DFT results

SCAN+rVV10 gives tetragonal Al2 Pd3 [I4/mmm] a unit-cell volume of 140.0 Å³, a number of atoms in the cell of 10 and a volume per atom of 14.00 Å³. r²SCAN+rVV10 gives Li2Ba2ThS5 [C2/m] a cell volume V of 494.6 Å³ and a number of formula units Z of 2. r²SCAN+rVV10 gives triclinic C₃₄H₃₂N₂S₂ [P1̄] a unit cell volume (Z = 1) of 659.4 Å³. r²SCAN gives tetragonal Mg3 Sb2 [P4̄m2] a unit-cell volume of 146.5 Å³ and a number of atoms in the cell of 5. r²SCAN gives NaYSe2 [R-3m] a conventional cell volume (hexagonal axes, Z = 3) of 307.2 Å³. MS0 gives MgZrPt [P-62m] a volume of the conventional unit cell (Z = 3) of 168.1 Å³ and a volume per atom of 18.68 Å³. PBEsol predicts that zinc-blende GaN has a unit cell volume of 90.91 Å³ and a number of atoms in the cell of 8. MACE-MPA-0 (machine-learned potential) gives HfV2N3 [I4/mmm] a volume of the unit cell of 120.8 Å³, a number of formula units Z of 2 and a volume per atom of 10.07 Å³. SCAN+rVV10 predicts that Ag5Sn [P2/m] has a unit cell volume of 107.1 Å³, a number of atoms in the cell of 6 and a volume per atom of 17.85 Å³. r²SCAN predicts that trigonal Ge2 Li3 Ni4 [P3̄m1] has a cell volume V (Z = 1) of 102.2 Å³ and a volume per atom of 11.36 Å³. r²SCAN+U predicts that cubic K1 O6 Os1 Sr1 Ti1 [F4̄3m] has a cell volume (Z = 4) of 478.0 Å³. r²SCAN+rVV10 gives NbVO5 [P21/m] a conventional cell volume (14 atoms) of 166.6 Å³.